{"formula": "Bi1 Br1 H1 I1", "sg": "P3m1", "xc": "r2SCAN+D3(BJ)", "electron effective mass m* [m₀]": 0.49}
{"formula": "Ag2CdGeSe3Te", "sg": "Cm", "xc": "HSEsol", "electron effective mass m* [m₀]": 0.09}
{"formula": "Pm2 Se6 Tl3 Tm1", "sg": "C2/m", "xc": "r2SCAN+rVV10", "electron effective mass m* [m₀]": 0.83}
{"formula": "La2 Mg1 O6 Si1", "sg": "I4/m", "xc": "PBEsol+D3(BJ)", "electron effective mass m* [m₀]": 0.57}
{"formula": "Ca1 O5 Sr4", "sg": "I4/m", "xc": "r2SCAN+D3(BJ)", "remark": "doubtful", "electron effective mass m* [m₀]": 0.53}
{"formula": "LuSbO4", "sg": "I41/a", "xc": "r2SCAN+D3(BJ)", "electron effective mass m* [m₀]": 0.37}
{"formula": "C₁₃H₁₆AgClN₂", "sg": "P1̄", "xc": "r2SCAN+rVV10", "electron effective mass m* [m₀]": 8.60}
{"formula": "Na1 Po2 Sc1", "sg": "R3̄m", "xc": "r2SCAN+rVV10", "electron effective mass m* [m₀]": 0.68}